Within r²SCAN+U, monoclinic Cl6KMn4N (Pm, no. 6) is found to have a cell volume (12 atoms) of 296.6 Å³ and a volume per atom of 24.72 Å³.
Within r²SCAN, triclinic NbO5Ta (P1, no. 1) is found to have a unit cell volume of 269.7 Å³ and a number of formula units Z of 3.
Within r²SCAN, tetragonal Ca2MnO4 (I4/mmm, no. 139) is found to have a unit cell volume of 160.9 Å³, a number of formula units Z of 2 and a volume per atom of 11.49 Å³.
Within GFN1-xTB (tight binding), monoclinic ordered Sn0.2Si0.3Ge0.5 (Cm, no. 8) is found to have a volume of the unit cell of 496.3 Å³ and a number of atoms in the cell of 20.
monoclinic NbPtSe4 (P21/m, no. 11) was studied in rev-vdW-DF2, where its conventional cell volume (Z = 2) equals 259.0 Å³.
Y2BiSbS6 (Pm) was studied in PBEsol, where its conventional cell volume (10 atoms) equals 228.1 Å³.
Within r²SCAN+SOC, hexagonal CGeHfZr (P-6m2, no. 187) is found to have a unit cell volume of 129.4 Å³ and a number of atoms in the cell of 8.
Within SevenNet-0 (machine-learned potential), trigonal HfN3NbZr (P3m1, no. 156) is found to have a conventional cell volume of 140.4 Å³ and a number of formula units Z of 2.
cubic ordered Hf0.5Zr0.5Ni2 (F-43m, no. 216) was studied in r²SCAN, where its unit cell volume (24 atoms) equals 327.0 Å³.
cubic Hf3MgN (Pm-3m, no. 221) was studied in LDA, where its volume of the unit cell (5 atoms) equals 84.27 Å³ and its volume per atom equals 16.85 Å³.
rhombohedral ordered Cd0.75Hg0.25SbP (R3m, no. 160) was studied in HISS, where its cell volume V (hexagonal axes, 36 atoms) equals 842.4 Å³.
monoclinic Al3SSe2 (C2/c, no. 15) was studied in PBEsol, where its volume of the conventional unit cell equals 450.7 Å³ and its number of formula units Z equals 4.
Within PBEsol, cubic Er3InO (Pm-3m, no. 221) is found to have a cell volume of 105.8 Å³, a number of atoms in the cell of 5 and a volume per atom of 21.17 Å³.
rhombohedral Be17Sc2 (R-3m, no. 166) was studied in r²SCAN, where its unit cell volume (hexagonal axes, 57 atoms) equals 536.9 Å³.
Within r²SCAN, orthorhombic IrPt3Si2 (Pmmm, no. 47) is found to have a volume of the conventional unit cell of 181.7 Å³ and a number of formula units Z of 2.
tetragonal FeRh2Ti3 (P4/mmm, no. 123) was studied in r²SCAN, where its unit-cell volume (Z = 1) equals 84.32 Å³.
tetragonal Ag2MgS4Si (I-4, no. 82) was studied in MACE-MPA-0 (machine-learned potential), where its unit cell volume (Z = 2) equals 355.0 Å³ and its volume per atom equals 22.19 Å³.
Within r²SCAN, monoclinic Cu3La4MoO12 (P21/m, no. 11) is found to have a unit-cell volume (40 atoms) of 597.2 Å³.
trigonal AlAsGaN (P3m1, no. 156) was studied in MACE-MPA-0 (machine-learned potential), where its cell volume (Z = 1) equals 64.72 Å³.
Al2AsP (P-4m2) was studied in r²SCAN, where its unit cell volume (4 atoms) equals 86.91 Å³.
Zr2CSe MAX phase (P63/mmc) was studied in r²SCAN, where its cell volume equals 132.1 Å³, its number of atoms in the cell equals 8 and its volume per atom equals 16.52 Å³.
Within optB86b-vdW, SrMn2As2 (P-3m1) is found to have a volume of the unit cell of 109.1 Å³ and a number of formula units Z of 1.
tetragonal Cu2P2Si (I-42d, no. 122) was studied in PBEsol, where its unit-cell volume (20 atoms) equals 307.1 Å³ and its volume per atom equals 15.36 Å³.
Within r²SCAN, tetragonal C3Ce2Ni5 (P4/mbm, no. 127) is found to have a unit cell volume (Z = 2) of 267.6 Å³.
Within r²SCAN, monoclinic As2Cu5NaS8 (Pm, no. 6) is found to have a cell volume V of 305.9 Å³ and a number of formula units Z of 1.
Within PET-OMat-S (machine-learned potential), tetragonal Nb3Pt4Zn (I4/mmm, no. 139) is found to have a unit cell volume of 259.3 Å³ and a number of formula units Z of 2.
Within r²SCAN+rVV10, rhombohedral Cl3Pd (R-3, no. 148) is found to have a conventional cell volume (hexagonal axes) of 3221 Å³, a number of atoms in the cell of 144 and a volume per atom of 22.37 Å³.
Within PBE, wurtzite BN is found to have a unit cell volume of 23.92 Å³, a number of atoms in the cell of 4 and a volume per atom of 5.981 Å³.
tetragonal Ba3Cr2O5Sc2Si2 (I4/mmm, no. 139) was studied in SCAN, where its unit-cell volume (Z = 2) equals 502.0 Å³ and its volume per atom equals 17.93 Å³.
Within r²SCAN, Li4CaAs2 (R-3m) is found to have a unit cell volume (hexagonal axes) of 376.3 Å³ and a number of atoms in the cell of 21.
Within AM05, AuCu3-type Sn3Y (Pm-3m, no. 221) is found to have a volume of the unit cell (4 atoms) of 100.7 Å³.
N-wollastonite (YSiO2N) (C2/c) was studied in r²SCAN, where its unit-cell volume equals 777.0 Å³ and its number of atoms in the cell equals 60.